{"compound": "monoclinic NbTlOBr4", "space_group": "C2, #5", "method": "r2SCAN with spin–orbit coupling", "ratio of electrical conductivity to relaxation time along the highest-conductivity axis at 600 K without doping [×10¹⁸ per Ω m s]": 9.6e-05, "ratio of electrical conductivity to relaxation time along the highest-conductivity axis at 900 K without doping [×10¹⁸ per Ω m s]": 0.0089, "undoped electrical conductivity normalised by relaxation time τ (second principal axis, 600 K) [×10¹⁸ per Ω m s]": 2.4e-05, "undoped electrical conductivity normalised by relaxation time τ (second principal axis, 900 K) [×10¹⁸ per Ω m s]": 0.0022, "intrinsic conductivity per relaxation time σ/τ at 600 K along the least conductive axis [×10¹⁸ per Ω m s]": 1.2e-05, "intrinsic conductivity per relaxation time σ/τ at 900 K along the least conductive axis [×10¹⁸ per Ω m s]": 0.0011}
{"compound": "tetragonal Cu5NaCs2Se6", "space_group": "P-4m2, #115", "method": "DFT (r2SCAN)", "minimum plasma frequency over polarization directions [eV]": 1.89, "plasma frequency anisotropy ωp,mid/ωp,max along the principal axes": 1, "flat-surface absorptance averaged over the solar spectrum [%]": 64, "daylight transmittance at a film thickness of 200 nm [%]": 12, "localized surface plasmon resonance quality factor −ε1/ε2 at 555 nm": 0.00, "power reflection coefficient at 555 nm [%]": 5}